Hf2 In1 V1 in P4/mmm, #123 (+1% biaxial strain in the (001) plane) was studied in DFT (PBEsol), where its spectral reflectance at 589 nm equals 48.95 %, its refractive index n (λ = 589 nm) equals 4.043, its refractive index n (λ = 193 nm) equals 1.187 and its k (193 nm) equals 1.944.
Within r2SCAN meta-GGA, Fe1 Ru1 Si4 in Pmma, #51 (2 + 2 superlattice) is found to have a spectral reflectance at 589 nm of 41.42 %, a refractive index n (λ = 589 nm) of 3.951, a k (589 nm) of 1.570, a refractive index n (λ = 193 nm) of 2.763 and a k (193 nm) of 2.827.
Within r2SCAN meta-GGA, C2 Hf3 Nb1 Si2 in P-3m1, #164 (P-3m1 order with 0% unlike pairs) is found to have a spectral reflectance at 589 nm of 51.36 %, a refractive index n (λ = 589 nm) of 3.492, a k (589 nm) of 2.922, a refractive index n (λ = 193 nm) of 2.024 and a k (193 nm) of 2.042.
Pb2 Pt1 Yb1 in P4/mmm, #123 was studied in DFT (PBEsol), where its spectral reflectance at 589 nm equals 71.61 %, its refractive index n (λ = 589 nm) equals 1.865, its k (589 nm) equals 4.250, its refractive index n (λ = 193 nm) equals 1.237 and its k (193 nm) equals 1.631.
CaCu4SbAs in Cmmm (at 6 GPa) was studied in DFT (PBEsol), where its spectral reflectance at 589 nm equals 54.94 %, its refractive index n (λ = 589 nm) equals 3.292, its k (589 nm) equals 3.287, its refractive index n (λ = 193 nm) equals 1.576 and its k (193 nm) equals 2.026.
Within r2SCAN+rVV10, zinc monoselenide in I4/mmm, #139 is found to have a spectral reflectance at 589 nm of 30.72 %, a refractive index n (λ = 589 nm) of 3.477, a k (589 nm) of 0.172, a refractive index n (λ = 193 nm) of 1.958 and a k (193 nm) of 2.003. Experimentally, ZnSe (F-43m) has a refractive index of 2.41 (mid-infrared).
B3 N4 Sc1 in Amm2, #38 (Imm2 order) was studied in r2SCAN meta-GGA, where its spectral reflectance at 589 nm equals 19.06 %, its refractive index n (λ = 589 nm) equals 2.546, its k (589 nm) equals 0.090 and its refractive index n (λ = 193 nm) equals 2.435.
Within MN15-L, Pt3 S1 Se4 Te1 in P3m1, #156 is found to have a spectral reflectance at 589 nm of 48.30 %, a refractive index n (λ = 589 nm) of 3.779, a k (589 nm) of 2.530, a refractive index n (λ = 193 nm) of 1.934 and a k (193 nm) of 1.490.